[r2SCAN] Mg4RhIrGe2 in P-6m2, No. 187: CIELAB lightness L* = 78, redness (a*) = -2, b* value = 4, CIELAB chroma = 4